Computed values

DFT (PBEsol) gives trigonal SnSi11 (P3m1) a conventional cell volume of 252.3 Å³ and a number of atoms in the cell of 12.
r2SCAN meta-GGA predicts that trigonal MgZn5S4Se2 (P3m1) has a conventional cell volume of 253.2 Å³ and a number of atoms in the cell of 12.
mBEEF predicts that BaTa2O6 (P4/mmm) has a conventional cell volume of 126.6 Å³, a number of atoms in the cell of 9 and a volume per atom of 14.07 Å³.
MACE-MPA-0 (machine-learned potential) gives hexagonal CdHgO2 (P63/mmc) a conventional cell volume of 138.4 Å³, a number of formula units Z of 2 and a volume per atom of 17.30 Å³.
SevenNet-0 (machine-learned potential) gives tetragonal Cs2NiH4 (I4/mmm) a conventional cell volume of 286.7 Å³ and a number of atoms in the cell of 14.
DFT (PBE) predicts that monoclinic IrPdGe2 (P21) has a conventional cell volume of 124.9 Å³ and a number of atoms in the cell of 8.
PBE+U predicts that orthorhombic KZnMnF6 (Imma) has a conventional cell volume of 574.2 Å³, a number of atoms in the cell of 36 and a volume per atom of 15.95 Å³.
r2SCAN meta-GGA gives orthorhombic Cs3KNa8(BO3)4 (Pmm2) a conventional cell volume of 394.8 Å³, a number of formula units Z of 1 and a volume per atom of 14.10 Å³.